DFT results

Cu₂HfGa (#194) by r2SCAN → ΔEf -0.3 eV per atom
LaAuIn2 (I4/mmm) by r2SCAN → ΔEf -0.7 eV per atom
TiV₂O₇ (#15) by r²SCAN+U → ΔEf -2.6 eV per atom
CdSnP₂ (#115) by r2SCAN → ΔEf -0.1 eV per atom; vs experiment: CdSnP2 (I-42d): formation enthalpy -89.8 kJ/mol
BeZn3S4 (P-43m) by PET-OMat-S (machine-learned potential) → ΔEf -0.9 eV per atom
Co₂Pt₂NiAl (#99) by optB86b-vdW (remark: doubtful: it includes the strain energy of another functional's geometry) → ΔEf -0.2 eV per atom
Sr2Au3Ga (Fmmm) by r2SCAN → ΔEf -0.7 eV per atom
SnSSe (#6) by r2SCAN (remark: doubtful: it includes the strain energy of another functional's geometry) → ΔEf -0.5 eV per atom
Ho2CuGe3 (P3m1) by r2SCAN → ΔEf -0.6 eV per atom
CoFe₇ (#225) by MS1 (remark: doubtful: the run may have ended in a false, metastable or unconverged electronic or spin state) → ΔEf 0.0 eV per atom
Na₂HgTe₂ (#139) by r²SCAN+D3(BJ) → ΔEf -0.7 eV per atom
Ba₂B₁₀O₁₇ (#2) by revPBE (remark: it relaxed far from the starting structure) → ΔEf -2.4 eV per atom